Calculated properties

According to PBEsol, a (010)-oriented ZnHg2SeTe2 surface (Cm, no. 8) (4.4 Å film) has a theoretical smallest direct gap of 1.526 eV.
According to r²SCAN, the niobium oxide NbO2 (P2_1/c, no. 14) has a shear modulus of 87.2 GPa, a Young's modulus of 232 GPa, a Poisson ratio of 0.33, a density of 5.90 g/cm³, a universal anisotropy index of 0.30 and a bulk over shear modulus of 2.63. Measurements on NbO2 (tetragonal, I41/a) find a shear modulus of 97.7 GPa (298 K, Hill average from single-crystal constants, ultrasonic pulse), a Poisson's ratio of 0.318 (298 K, Hill average from single-crystal constants, ultrasonic pulse) and a density of 5.9 g/cm³ (theoretical density).
At the r²SCAN level, a neutral B vacancy in hP12-WB2 (P63/mmc) (site 2b at 0 0 0.25, B-rich) shows a unrelaxed formation energy of -0.54 eV and a change of net moment of 0.0 μB.
At the r²SCAN+rVV10 with HSE06 band edges level, Fm-3m Co2MnSi(110) on Pm-3m Ca3PN(110) (remark: this method failed a lab check: a barrier's change between two metals on one substrate) shows an electron barrier of 1.52 eV and a hole barrier of 0.09 eV.
According to r²SCAN+rVV10 with HSE06 band edges, orthorhombic Ge2ON2(110) deposited on cubic GaAs(110) has a valence offset (film less substrate) of -2.72 eV and a conduction offset (film less substrate) of 0.430 eV.
According to r²SCAN, the (101) facet of palladium indium selenide Pd8In2Se (P4/mmm, no. 123) (terminated by half a layer of Pd over Pd and Pd) has a surface energy of 1.32 J/m².
According to HSE06, the S_Te defect (site 4 of 4) in platinum palladium telluride PtPd3Te8 (P-3m1, no. 164) (4.17% S) has a density of states within about 0.4 eV of the Fermi level of 0.351 states/eV per atom.
According to r²SCAN, the titanium bismuth phosphide Ti6Bi2P (P-62m, no. 189) has a states at Fermi level with spin-orbit coupling of 0.91 per eV per atom.